First-principles data

crystal & symmetry & case & observed & theory & remark & result \\
\hline
InBiS3 & No. 11 & - & - & r2SCAN + SOC & The undoped crystal's own electrons and holes change the coefficient by 10 μV/K or more up to 10¹⁸ per cm³ at 900 K, and the second set's often at heavier doping and lower temperature too. Those values hang on the gap, and on giving electrons and holes the same relaxation time. r2SCAN usually makes a gap too narrow. HSE06 gives these bands a gap of 1.39 eV & thermoelectric power of the undoped crystal at 600 K -294 μV K⁻¹; thermoelectric power of the undoped crystal at 900 K -132 μV K⁻¹ \\
BGaO3–GaN interface & - & - & - & r2SCAN with hybrid band edges & a learned potential made the glass & hole tunneling barrier 1.594 eV \\
In2ZnY3 & No. 123 & (102) surface & - & r²SCAN & - & WF 3.61 eV \\
CdMg2O3 & No. 164 & conduction electrons & - & r2SCAN + SOC & - & (S²σ/τ)_max at T = 300 K 2.3 ×10¹⁰ W/(m K² s); (S²σ/τ)_max at T = 600 K 6.3 ×10¹⁰ W/(m K² s); (S²σ/τ)_max at T = 900 K 11 ×10¹⁰ W/(m K² s) \\
Ba2Y2O5 & C2/m & La on Ba's site & - & HSE06 & - & (0/+) CTL above the VBM 4.31 eV; (0/+) CTL below the CBM 0.04 eV \\
Ru5TaSc2Si2 & No. 127 & - & - & r²SCAN & - & dip position in the reflection spectrum 690 nm; reflectance at the dip minimum 46 % \\
Sn4Fe4Zr3 & No. 62 & (010) surface & - & r²SCAN & - & specific surface energy 1.47 J m⁻² \\
Ba2LaTaO6 & R-3 & holes & - & HSE06 + SOC & - & Seebeck coefficient at 600 K and a carrier concentration of 1e+18 cm⁻³ 844 μV K⁻¹; Seebeck coefficient at 600 K and a carrier concentration of 1e+19 cm⁻³ 646 μV K⁻¹; Seebeck coefficient at 600 K and a carrier concentration of 1e+20 cm⁻³ 448 μV K⁻¹; Seebeck coefficient at 600 K and a carrier concentration of 1e+21 cm⁻³ 251 μV K⁻¹ \\
MnCaP4O12 & No. 15 & - & - & r2SCAN+U & - & average second-order on-site IFC of Ca atoms 145 N/m; average second-order on-site IFC of Mn atoms 145 N/m; average second-order on-site IFC of P atoms 1037 N/m; average second-order on-site IFC of O atoms 388 N/m \\
bromellite (beryllium oxide) & - & - & band gap 10.59 eV (ground-state structure, not zinc-blende) & mBEEF & - & calculated widest gap in the density of states around E_F 8.830 eV; calculated E_gap (HOMO-LUMO) 8.830 eV \\
InAu6Ca2 & No. 164 & - & - & r²SCAN & - & Au 5d orbital occupancy per atom 9.8; Au 5d-band center vs. E_F (occupied states) -4.47 eV; In 5s orbital occupancy per atom 1.4; In 5s-band center vs. E_F (occupied states) -6.03 eV; In 5p orbital occupancy per atom 2.7; In 5p-band center vs. E_F (occupied states) -3.07 eV \\
AlZn2La3 & No. 123 & - & - & r²SCAN & - & spontaneous magnetization 0.026 T; spin polarization of the density of states at the Fermi level 9 % \\
ordered In0.25Ga0.75As & No. 215 & holes & - & HSE06 + SOC & - & peak thermoelectric power factor per relaxation time at 300 K for a thermopower magnitude of 100 μV/K or more 5.8 ×10¹⁰ W/(m K² s); peak thermoelectric power factor per relaxation time at 600 K for a thermopower magnitude of 100 μV/K or more 24 ×10¹⁰ W/(m K² s) \\
Pu3ThCe2P6 & No. 12 & - & - & r²SCAN & - & distance to the convex hull 0.0 meV/atom; E_coh per atom 5.32 eV atom⁻¹; D_calc 8.07 g/cm3 \\
MnUO4 & Imma & at 600 K & - & r2SCAN+U & - & upper cut-off frequency enclosing 50% of the integrated spectral thermal conductivity κ(ω) for 100 nm grains 81 1/cm; upper cut-off frequency enclosing 90% of the integrated spectral thermal conductivity κ(ω) for 100 nm grains 440 1/cm \\
NbSiSb & No. 129 & - & - & HSE06 + SOC & - & thermoelectric power of the undoped crystal at 300 K -9 μV K⁻¹; thermoelectric power of the undoped crystal at 600 K -12 μV K⁻¹; thermoelectric power of the undoped crystal at 900 K -13 μV K⁻¹ \\
AgYLa2 & No. 99 & - & - & r²SCAN & - & shortest Y–Ag distance 3.11 Å; shortest La–Ag distance 3.36 Å; shortest La–Y distance 3.68 Å \\
Ga3B2NP4 & No. 160 & - & - & PET-MAD-S 1.6 (machine-learned potential) & - & lowest ω_opt(Γ) (< 0 if imaginary) 74.19 1/cm \\
Mo3W2Si3 & No. 87 & - & - & r²SCAN & - & bulk elastic modulus 270 GPa \\
Zn8Pt2Pd & No. 71 & - & - & r²SCAN & - & bulk elastic modulus 131 GPa \\
ZrPtIn & F-43m & - & - & PET-OMat-S (machine-learned potential) & - & G_H 23.65 GPa; Young's modulus (Voigt–Reuss–Hill average) 66.39 GPa; c11 171.6 GPa; c12 86.07 GPa; c44 15.56 GPa; isotropic Poisson ratio (VRH) 0.403 \\
Cs2H6TeO6Cl2 & No. 14 & conduction electrons & - & HSE06 + SOC & - & Seebeck coefficient at 600 K and a carrier concentration of 1e+18 cm⁻³ -550 μV K⁻¹; Seebeck coefficient at 600 K and a carrier concentration of 1e+19 cm⁻³ -353 μV K⁻¹; Seebeck coefficient at 600 K and a carrier concentration of 1e+20 cm⁻³ -168 μV K⁻¹ \\
SnAg2SrS4 & No. 23 & - & - & HSE06 & - & calculated bandgap 1.20 eV \\
Ba2ZnHfS5 & Cmc21 & - & - & r2SCAN+rVV10 shifted to the HSE06 gap & - & refractive index in the long-wavelength limit 2.40; high-frequency dielectric constant 5.76; refractive index at 589 nm 2.56; long-wavelength birefringence 0.133; optical anisotropy Δn (589 nm) 0.195; direct absorption onset at α = 1 μm⁻¹ 2.41 eV \\
a-Nb18.7Ti6.9Zr4.5O69.8 & - & - & - & r2SCAN+rVV10 & a learned potential made the glass & minimum thermal conductivity at 300 K (Cahill-Pohl model) 0.93 W/(m·K); high-T Cahill-Watson-Pohl minimum thermal conductivity 1.0 W/(m·K); longitudinal wave velocity 5.02 km/s; shear wave velocity 2.74 km/s \\
HfSnSe4 & C2/m & - & - & r2SCAN+rVV10 & - & worst-axis ρ_0λ 284 ×10⁻¹⁶ Ω m² \\
Ag2MnGaSe4 & I-4 & - & - & HSE06 & - & calculated bandgap 0.00 eV \\
AgNa5Cl6 & No. 12 & - & - & HSE06 & - & calculated lowest direct bandgap 4.99 eV; bandgap calculated with spin–orbit coupling (SOC) 4.83 eV \\
AuTb3O6 & No. 2 & - & - & r²SCAN & 4f moments left out & net magnetization 0.00 μB/atom \\
SnZnSbP & No. 9 & - & - & r2SCAN + SOC & The undoped crystal's own electrons and holes change the coefficient by 10 μV/K or more up to 10¹⁸ per cm³ at 600 K and up to 10¹⁹ at 900 K, and the second set's often at heavier doping and lower temperature too. Those values hang on the gap, and on giving electrons and holes the same relaxation time. r2SCAN usually makes a gap too narrow. HSE06 gives these bands a gap of 0.91 eV & undoped electrical conductivity over relaxation time along the best-conducting direction at 300 K 5.1e-05 ×10¹⁸ per Ω m s; undoped electrical conductivity over relaxation time along the best-conducting direction at 600 K 0.031 ×10¹⁸ per Ω m s; undoped electrical conductivity over relaxation time along the best-conducting direction at 900 K 0.37 ×10¹⁸ per Ω m s; intrinsic conductivity per relaxation time σ/τ at 300 K along the second most conductive axis 2.5e-05 ×10¹⁸ per Ω m s; intrinsic conductivity per relaxation time σ/τ at 600 K along the second most conductive axis 0.016 ×10¹⁸ per Ω m s; intrinsic conductivity per relaxation time σ/τ at 900 K along the second most conductive axis 0.20 ×10¹⁸ per Ω m s \\
Zr2NiAs2 & P63/mmc & - & - & r²SCAN & - & formation energy per atom -1.14 eV atom⁻¹ \\
YCs6S4 & No. 186 & - & - & r2SCAN+rVV10 & - & EFG asymmetry parameter η at the Y site 0.00 \\